formula & space group & theory & result \\
\hline
B33 HfPt & Cmcm & r2SCAN & unit cell volume 148.5 Å³; number of atoms in the cell 8 \\
Pt$_{7}$AuSn & Imm2 & r2SCAN & volume of the unit cell 287.9 Å³; number of atoms in the cell 18; volume per atom 16.00 Å³ \\
YIrGa$_{3}$ & Pm-3m & r2SCAN & cell volume V 260.6 Å³; number of formula units Z 3 \\
Hg$_{4}$S$_{2}$SeTe & P3m1 & PBE & unit cell volume 242.7 Å³; number of formula units Z 1 \\
hexagonal tungsten monocarbide & - & PBE & volume of the conventional unit cell (2 atoms) 21.04 Å³; volume per atom 10.52 Å³ \\
alpha-beryllium dichloride & Ibam & r2SCAN & unit cell volume 284.4 Å³; number of formula units Z 4 \\
PbGeO$_{4}$ & P-42$_{1}$m & PBEsol & cell volume V 139.7 Å³; number of atoms in the cell 12 \\
ZnCd$_{3}$Te$_{4}$ & R3m & r2SCAN & unit cell volume (hexagonal axes) 805.3 Å³; number of atoms in the cell 24 \\
K2InBiCl6 & R3 & PBEsol & unit cell volume (hexagonal axes) 991.9 Å³; number of formula units Z 3 \\
LaInO3 & R-3c & r2SCAN & unit-cell volume (hexagonal axes, Z = 6) 422.4 Å³ \\
Al$_{3}$As$_{2}$PO$_{12}$ & C2 & PBE & cell volume (36 atoms) 515.1 Å³ \\
Pb (metallic lead) & Fm-3m & PBE & unit cell volume 128.1 Å³; number of atoms in the cell 4; volume per atom 32.03 Å³ \\